Calculated properties

Calculations on Ag2HgSiSeTe3 (P1) with MACE-MPA-0 (machine-learned potential) yield a unit cell volume of 508.3 Å³, a number of formula units Z of 2 and a volume per atom of 31.77 Å³.
Calculations on AuSbTe (C2/c) with DFT (PBEsol) (remark: doubtful: it relaxed to a cell whose proportions differ from the given one's by over 8%) yield a unit cell volume (24 atoms) of 619.9 Å³.
With DFT (r2SCAN), we obtain for FePtAl (P63/mmc) a unit cell volume of 84.42 Å³ and a number of formula units Z of 2.
Calculations on CuRhSnS4 (P4122) with hybrid DFT (HSE06) yield a unit cell volume of 523.0 Å³ and a number of formula units Z of 4.